Calculated properties

Compound & Symmetry & System & observed & Functional & Remark & Result \\
\hline
a-Se$_{91}$Si$_9$ & - & - & - & r2SCAN+rVV10 & a learned potential made the glass & harmonic specific heat at 100 K 0.230 J g⁻¹ K⁻¹; harmonic specific heat at 150 K 0.271 J g⁻¹ K⁻¹; harmonic specific heat at 200 K 0.293 J g⁻¹ K⁻¹; harmonic specific heat at 250 K 0.306 J g⁻¹ K⁻¹; harmonic specific heat at 300 K 0.314 J g⁻¹ K⁻¹; harmonic specific heat at 400 K 0.323 J g⁻¹ K⁻¹ \\
Ag$_2$BeSe$_4$Sn & I$\bar{4}$ & - & - & r²SCAN & - & shear modulus 17 GPa; elastic modulus 48 GPa \\
AgPtRu & P4/nmm & - & - & r²SCAN & - & Ru 4d partial density of states at the Fermi level per eV per Ru atom 1.05; Pt 5d partial density of states at the Fermi level per eV per Pt atom 0.47; Ag 4d partial density of states at the Fermi level per eV per Ag atom 0.061 \\
O$_2$Si & Ia$\bar{3}$d & biaxially strained by +1.5% in the (111) plane, cell otherwise fixed & unstrained O2Si (phase not stated): band gap 9.0 eV (indirect) & HSE & - & theoretical band-gap energy 7.31 eV \\
BaBr$_8$Li$_2$Th & P2/m & - & - & r2SCAN+rVV10 & - & magnitude of C$_Q$(Ba) 48.7 MHz; highest NQR transition frequency for Ba 27.3 MHz; EFG tensor eigenvalue V$_{zz}$ for Th -23.9 ×10²¹ V/m²; Th quadrupolar asymmetry parameter η$_Q$ 0.42; magnitude of C$_Q$(Th) 1794 MHz; highest NQR transition frequency for Th 521 MHz \\
HfLi$_4$O$_6$Zr & C2 & - & - & HSE & - & theoretical band-gap energy 5.80 eV \\
Br$_2$Cl$_6$CrSn$_3$ & C2/m & - & - & HSE & - & largest sphere-integrated Cr moment magnitude 3.46 μB \\
GdO$_{16}$V$_4$Y$_3$ & C222 & 300 K & - & r²SCAN & - & median mean free path of heat carriers 33 nm; median group velocity of heat-carrying phonons 3.3 km s⁻¹; thermal-conductivity-weighted median phonon lifetime 8.2 ps \\
IrRuYZr & P4mm & - & - & r²SCAN & - & hyperbolic spectral bandwidth Δ(ħω) 0.00 eV; mean imaginary part of the interband dielectric function from 800 to 2500 nm 48 \\
Co$_3$Pd$_4$ & I4/mmm & double counting: fixed, bands: r2scan, kelvin: 600 & - & r2SCAN+DMFT at 600 K with a fixed double counting & - & magnetic-ion character at the poorer band edge in DMFT, set to 0 if gapless or if a wide band determines the gap 0.00 % \\
AlCu$_3$La$_2$ & P6$_3$/mmc & - & - & r²SCAN & - & real part of the dielectric function at 633 nm -7.0; imaginary part of the dielectric function at 633 nm 27 \\
Ag$_4$Al$_6$Sr & P$\bar{6}$m2 & - & - & r²SCAN & - & average atomic basin volume of strontium from Bader analysis 19.2 Å³; average atomic basin volume of silver from Bader analysis 27.4 Å³; average atomic basin volume of aluminum from Bader analysis 13.0 Å³ \\
Y2NiIr & P21/m & - & - & r²SCAN & - & 46 component of the elastic stiffness tensor in Voigt notation 1.5 GPa \\
monoclinic germanium disulfide (001) on a cubic germanium(111) substrate & - & - & - & r2SCAN+rVV10 & - & work of separation 0.388 J m-2; minimum atom–atom distance between film and substrate 2.31 Å; potential step due to the interface dipole 0.241 eV \\
gamma-BLiO$_2$ & - & - & BLiO2 (P21/c): formation enthalpy -1032.2 kJ/mol (298.15 K) & r²SCAN & - & E$_{form}$ -2.56 eV/atom \\
TiV2Ru & F-43m & (110) surface, 6.4 Å film & - & r2SCAN+SOC & - & WF 4.59 eV \\
Au$_6$BiGa & P4/mmm & - & - & r²SCAN & - & reflectance at 450 nm 59 %; reflectance at 550 nm 69 %; reflectance at 633 nm 73 %; reflectance at 650 nm 73 % \\
As$_2$In$_5$N$_2$Sb & R3m & -2% uniaxial deformation along [0001] & - & GGA-PBEsol & - & theoretical band-gap energy 0.00 eV \\
ordered Mg$_{0.5}$Zn$_{0.5}$Al & I4/mmm & - & - & r²SCAN & - & magnitude of C$_Q$(Zn) 1.36 MHz; highest NQR transition frequency for Zn 0.409 MHz; EFG tensor eigenvalue V$_{zz}$ for Al 0.52 ×10²¹ V/m²; Al quadrupolar asymmetry parameter η$_Q$ 0.00; magnitude of C$_Q$(Al) 1.83 MHz; highest NQR transition frequency for Al 0.550 MHz \\
Ba3B2S6 & C2/c & - & - & HSE & - & ion-clamped dielectric constant 4.08; index of refraction (n) 2.02; optical anisotropy Δn 0.147; normal-incidence reflectivity from ε$_∞$ 0.114; electronic polarizability volume 34.9 Å³ per formula unit \\
In$_2$Se$_3$ & Cc & iron dopant on an indium site, crystallographic site 4a located at 0.03, 0.26, 0.5 & - & r2SCAN+rVV10 with HSE06 band edges & - & zero-phonon line for hole capture in charge state -1 1.08 eV; reorganisation energy λ for hole capture by a centre of charge -1 0.18 eV; average phonon energy ⟨ħω⟩ for hole trapping at a defect of charge -1 21 meV; Huang–Rhys factor S (lower bound, hole capture, q = -1) 8.8; classical activation barrier to radiationless hole capture at a centre of charge -1 1.13 eV; luminescence band maximum for radiative capture of a hole by the defect with charge -1 0.90 eV \\
MgMnSe$_2$ & P$\bar{4}$m2 & (112) facet, terminated by MgMnSe$_2$ over MgMnSe$_2$ & - & r2SCAN+rVV10 & - & vertical relaxation of surface selenium (negative towards the centre of the slab) 0.14 Å; vertical relaxation of surface manganese (negative towards the centre of the slab) -0.48 Å; vertical relaxation of surface magnesium (negative towards the centre of the slab) -0.44 Å \\
Al$_4$CoNi$_3$ & P4/mmm & - & - & r²SCAN & metallic, and in good metals electrons carry most of the heat & bulk modulus divided by modulus of rigidity 1.87; longitudinal wave velocity 7.05 km s⁻¹; transverse speed of sound 3.94 km s⁻¹; average sound velocity 4.38 km s⁻¹; Debye temperature 576 K; minimum lattice thermal conductivity 1.6 W/(m·K) \\
NiO$_4$W & P2/c & (010) in-plane biaxial strain of +2% & - & LAK & - & total magnetic moment per atom 0.33 μ_B/atom \\
ZnV2Cl6 & C2/m & - & - & r2SCAN+U+rVV10 shifted to the HSE06 gap & - & refractive index in the long-wavelength limit 1.89; ion-clamped dielectric constant 3.57; RI at 589 nm 1.92; Δn (long-wavelength limit) 0.080; birefringence value (Δn) at λ = 589 nm 0.092; Abbe number V$_d$ 35 \\
La5CuBi3 & P63/mcm & - & - & r²SCAN & the magnetic order is undecided & maximum on-site magnetic moment 0.35 μB; μ$_{0M}$ 0.11 T; abs((N_↑ − N_↓)/(N_↑ + N_↓)) at E$_F$ 5 % \\
CsSb$_2$Se$_4$ & P$\bar{1}$ & - & - & r2SCAN+rVV10 & - & shear modulus 12.1 GPa; elastic modulus 30.7 GPa; Poisson ratio (ν) 0.26; crystal density 5.29 g/cc; bulk modulus of elasticity 19.9 GPa; elastic anisotropy (universal index) 2.1 \\
GaN & - & -1.2% uniaxial deformation along [1$\bar{1}$00] & GaN (P63mc): thermal conductivity 2 W/(cm K) (single crystal, 1e+18 carriers per cm³, in the basal plane, 298 K, n-type, laser flash); unstrained GaN (P63mc): thermal conductivity 200 W/(m K) (along c); unstrained GaN (wurtzite, P63mc): thermal conductivity 2.25 W/(cm K), or 225 W/(m K) (300 K) & PET-MAD-S 1.6 (machine-learned potential) & - & κ$_l$,avg (300 K) 223.4 W/(m·K); lattice thermal conductivity κ$_⊥$ (normal to c) at 300 K 223.1 W/(m·K); lattice contribution to the c-axis thermal conductivity at 300 K 224.1 W/(m·K); isotopically pure lattice thermal conductivity κ$_{pure}$ at 300 K, averaged over x, y and z 303.3 W/(m·K) \\
ordered In$_{0.75}$Ga$_{0.25}$N & R$\bar{3}$m & at 2.5 GPa & - & SCAN0 & - & theoretical E$_g$^dir 2.565 eV \\
KNaGa10N10H2 & P3m1 & temperature: 300 & - & Boltzmann equation in PET-MAD, on a structure that the potential relaxed and DFT didn't & - & average κ$_L$ at 300 K (MLIP, BTE) 36.16 W/(m·K); Tr(κ$_L$)/3 of the isotope-pure crystal at 300 K from the phonon Boltzmann equation with an ML interatomic potential 41.03 W/(m·K); mean relative phonon linewidth at 300 K (BTE, machine-learning potential) 0.51 %; κ$_C$/(κ$_P$ + κ$_C$) at 300 K (phonon BTE, ML potential) 0.59 %; 4ph share of the total scattering rate of heat-carrying phonons at 300 K (phonon BTE with an ML potential) 5.5 %; phonon MFP at 50% of cumulative κ$_L$ at 300 K from the Boltzmann transport equation with an MLIP 70.7 nm \\
calcite-type InBO3 & R-3c & - & - & TPSS & - & effective mass of electrons 0.43 m₀ \\
MgRhSr & P4/nmm & - & - & r²SCAN & - & imaginary part of the dielectric constant due to interband transitions at 3 eV 9.0; imaginary part of the dielectric constant due to interband transitions at 5 eV 2.4 \\